Calculated properties

| Compound | Symmetry | Case | Method | Optical transition energy (median) [eV] | Elastic strain energy [meV per atom] | Uniaxial stress (+ tensile, − compressive) [GPa] |
|---|---|---|---|---|---|---|
| Nb₂Os₃Sn₂ | R3m | uniaxial [0001] strain of -3% | r²SCAN | 2.885 | 15.32 | -9.281 |